Within r2SCAN meta-GGA, Ca$_{4}$Hg$_{3}$Sb (I4/mmm, #139) is found to have a Hg 5d electron count per atom (filled states) of 10, an occupied Hg 5d band centre relative to E$_{F}$ of -7.69 eV, a Sb 5s electron count per atom (filled states) of 1.8, an occupied Sb 5s band centre relative to E$_{F}$ of -9.46 eV, a Sb 5p electron count per atom (filled states) of 4.8 and an occupied Sb 5p band centre relative to E$_{F}$ of -2.45 eV. La$_{2}$Ni$_{4}$AlSi (P-3m1, #164) was studied in r2SCAN meta-GGA, where its Al 3p electron count per atom (filled states) equals 2.4, its occupied Al 3p band centre relative to E$_{F}$ equals -2.79 eV, its Si 3p electron count per atom (filled states) equals 3.1 and its occupied Si 3p band centre relative to E$_{F}$ equals -3.43 eV. Within r²SCAN+U, LiCaWF$_{8}$ (I-4, #82) is found to have a W 5d electron count per atom (filled states) of 2.9, a VBM-referenced center of mass of the occupied W 5d partial DOS of -5.19 eV, a F 2p electron count per atom (filled states) of 5.6 and a VBM-referenced center of mass of the occupied F 2p partial DOS of -4.17 eV. C$_{9}$H$_{11}$Cd$_{2}$NO$_{13}$ (P-1, #2) was studied in r²SCAN+rVV10, where its N 2p electron count per atom (filled states) equals 3.4, its VBM-referenced center of mass of the occupied N 2p partial DOS equals -3.82 eV, its H 1s electron count per atom (filled states) equals 0.4, its VBM-referenced center of mass of the occupied H 1s partial DOS equals -6.84 eV, its Cd 4d electron count per atom (filled states) equals 10 and its VBM-referenced center of mass of the occupied Cd 4d partial DOS equals -5.92 eV. Within r²SCAN+U, MnCrO$_{4}$ (P2/c, #13) is found to have a Mn 3d electron count per atom (filled states) of 4.7, an occupied Mn 3d band centre relative to E$_{F}$ of -4.87 eV, a Cr 3d electron count per atom (filled states) of 3.9, an occupied Cr 3d band centre relative to E$_{F}$ of -3.55 eV, an O 2p electron count per atom (filled states) of 4.9 and an occupied O 2p band centre relative to E$_{F}$ of -3.85 eV. Within r²SCAN+U, CoPtO$_{4}$ (P2$_{1}$/c, #14) is found to have a Co 3d electron count per atom (filled states) of 7.1, an occupied Co 3d band centre relative to E$_{F}$ of -3.19 eV, a Pt 5d electron count per atom (filled states) of 7.4, an occupied Pt 5d band centre relative to E$_{F}$ of -4.85 eV, an O 2p electron count per atom (filled states) of 4.9 and an occupied O 2p band centre relative to E$_{F}$ of -4.14 eV. Within r2SCAN meta-GGA, Sr$_{2}$Pd$_{6}$InP (Pmmn, #59) is found to have a P 3p electron count per atom (filled states) of 3.7 and an occupied P 3p band centre relative to E$_{F}$ of -4.56 eV. Within r2SCAN meta-GGA, Y5Al (P4/mmm) is found to have an Y 4d electron count per atom (filled states) of 2.0, an occupied Y 4d band centre relative to E$_{F}$ of -1.05 eV, an Al 3p electron count per atom (filled states) of 2.3 and an occupied Al 3p band centre relative to E$_{F}$ of -1.78 eV. FeIBr$_{5}$ (C2/c, #15) was studied in r²SCAN+U+rVV10, where its Fe 3d electron count per atom (filled states) equals 5.9, its occupied Fe 3d band centre relative to E$_{F}$ equals -6.40 eV, its I 5p electron count per atom (filled states) equals 4.5, its occupied I 5p band centre relative to E$_{F}$ equals -3.71 eV, its Br 4p electron count per atom (filled states) equals 5.4 and its occupied Br 4p band centre relative to E$_{F}$ equals -2.69 eV. C$_{15}$H$_{18}$N$_{2}$O (P1, #1) was studied in r²SCAN+rVV10, where its C 2p electron count per atom (filled states) equals 2.8, its VBM-referenced center of mass of the occupied C 2p partial DOS equals -4.86 eV, its H 1s electron count per atom (filled states) equals 0.7, its VBM-referenced center of mass of the occupied H 1s partial DOS equals -5.67 eV, its O 2p electron count per atom (filled states) equals 4.3 and its VBM-referenced center of mass of the occupied O 2p partial DOS equals -4.07 eV. Within r2SCAN meta-GGA, Y2VZnN (P4/mmm) is found to have a N 2p electron count per atom (filled states) of 4.2 and an occupied N 2p band centre relative to E$_{F}$ of -4.66 eV. LiGd$_{2}$MoO$_{6}$ (C2/m, #12) was studied in r²SCAN+U, where its Gd 5d electron count per atom (filled states) equals 1.2, its VBM-referenced center of mass of the occupied Gd 5d partial DOS equals -4.11 eV, its Gd 4f electron count per atom (filled states) equals 7.1, its VBM-referenced center of mass of the occupied Gd 4f partial DOS equals -4.00 eV, its Mo 4d electron count per atom (filled states) equals 3.5 and its VBM-referenced center of mass of the occupied Mo 4d partial DOS equals -4.95 eV. Within r²SCAN+rVV10, RbK2TaTe4 (I-42m) is found to have a Rb 4p electron count per atom (filled states) of 6.0, a VBM-referenced center of mass of the occupied Rb 4p partial DOS of -11.08 eV, a K 3p electron count per atom (filled states) of 6.0, a VBM-referenced center of mass of the occupied K 3p partial DOS of -13.86 eV, a Ta 5d electron count per atom (filled states) of 3.7 and a VBM-referenced center of mass of the occupied Ta 5d partial DOS of -1.95 eV. Within r2SCAN meta-GGA, Pu2Al3Ge (R-3m) is found to have a Pu 6d electron count per atom (filled states) of 2.5, an occupied Pu 6d band centre relative to E$_{F}$ of -2.88 eV, a Pu 5f electron count per atom (filled states) of 5.5, an occupied Pu 5f band centre relative to E$_{F}$ of -1.06 eV, an Al 3p electron count per atom (filled states) of 1.9 and an occupied Al 3p band centre relative to E$_{F}$ of -3.45 eV. Within r²SCAN+U, Mn7FeO10Cl3 (Fm-3m) is found to have a Cl 3p electron count per atom (filled states) of 5.6 and a VBM-referenced center of mass of the occupied Cl 3p partial DOS of -2.92 eV. Within r²SCAN+rVV10, Cs$_{2}$NiMnS$_{4}$ (Fddd, #70) is found to have a Cs 5p electron count per atom (filled states) of 6.0, an occupied Cs 5p band centre relative to E$_{F}$ of -8.35 eV, a Ni 3d electron count per atom (filled states) of 8.5, an occupied Ni 3d band centre relative to E$_{F}$ of -2.62 eV, a Mn 3d electron count per atom (filled states) of 5.4 and an occupied Mn 3d band centre relative to E$_{F}$ of -3.02 eV.